Computed values

At the HSE06 level, LaNdAcMnPO3Te (No. 129) shows a unit-cell volume of 376.6 Å³, a number of atoms in the cell of 18 and a volume per atom of 20.92 Å³.

According to r2SCAN, MgVSiO4 (No. 74) has a conventional cell volume of 270.2 Å³ and a number of atoms in the cell of 28.

According to HSE06, Cu2AuIn (No. 123) has a cell volume of 62.66 Å³, a number of atoms in the cell of 4 and a volume per atom of 15.67 Å³.

According to LDA, PbSn3O4 (No. 38) has a cell volume (Z = 2) of 281.0 Å³.

At the MACE-MPA-0 (machine-learned potential) level, Si2S3O (No. 5) shows a cell volume (Z = 2) of 258.7 Å³.

At the PBE level, Re3Se4Cl (No. 2) shows a unit cell volume (16 atoms) of 402.2 Å³ and a volume per atom of 25.14 Å³.

According to MACE-MPA-0 (machine-learned potential), NaBiSeTe (No. 156) (remark: doubtful: it relaxed to a cell whose proportions differ from the given one's by over 8%) has a cell volume (4 atoms) of 153.2 Å³.

According to PBEsol, AuCd-type MoIr has a cell volume V (Z = 2) of 58.17 Å³.

According to PBEsol, BaCaSi4 (No. 164) has a unit cell volume of 134.4 Å³ and a number of formula units Z of 1.

At the r2SCAN level, Cs2Zr27Bi18N18 (No. 187) shows a cell volume (Z = 1) of 1470 Å³.

At the r2SCAN+D3(BJ) level, Mg2Ga2S2Se3 (No. 164) shows a volume of the conventional unit cell of 196.5 Å³ and a number of formula units Z of 1.

According to PET-OMat-S (machine-learned potential), In4AlGaAs2Sb4 (No. 8) has a volume of the conventional unit cell of 763.9 Å³ and a number of atoms in the cell of 24.

At the r2SCAN level, Ba2CuAu (No. 194) shows a conventional cell volume (8 atoms) of 306.5 Å³.

According to vdW-DF-C09, RuAl2 (No. 139) has a conventional cell volume (Z = 2) of 83.44 Å³ and a volume per atom of 13.91 Å³.

According to PBEsol, SrZn2Sb2 (No. 164) has a cell volume (Z = 1) of 131.9 Å³ and a volume per atom of 26.39 Å³.

According to HSE06, La2Co8AlGa (Immm) has a cell volume V (24 atoms) of 400.4 Å³ and a volume per atom of 16.68 Å³.

At the MACE-MPA-0 (machine-learned potential) level, Ba2SrUO6 (No. 225) shows a cell volume (Z = 4) of 727.6 Å³.

At the r2SCAN level, CuCoSi (No. 189) shows a cell volume V (Z = 3) of 102.3 Å³ and a volume per atom of 11.36 Å³.

According to MACE-MPA-0 (machine-learned potential), TiCo4Ge6 (I-42m) has a cell volume V (Z = 2) of 319.2 Å³.

At the MEAM (force field) level, MnFeCo2 (No. 123) shows a volume of the unit cell (Z = 1) of 45.94 Å³.

At the r2SCAN+rVV10 level, C32H30Fe2N4O2 (No. 2) shows a unit cell volume (70 atoms) of 609.7 Å³.

At the r2SCAN level, Rb2HgH4 (No. 70) shows a unit cell volume (Z = 8) of 1229 Å³.

According to r2SCAN, Cu2Mn3Te4 (Pbcn) has a conventional cell volume of 829.8 Å³, a number of atoms in the cell of 36 and a volume per atom of 23.05 Å³.

According to r2SCAN, Nd2MgGe2 (No. 127) has a unit cell volume of 244.8 Å³ and a number of formula units Z of 2.